Computed values

crystal  symmetry  theory  current-weighted electron mean free path at 300 K [nm]  transport spin polarization P (majority minus minority) [%]
Fe2MnGa  P4/mmm, tetragonal  DFT (PBEsol)  6.1  54
Fe4Ni5  I4/mmm, tetragonal  DFT (PBEsol)  56  98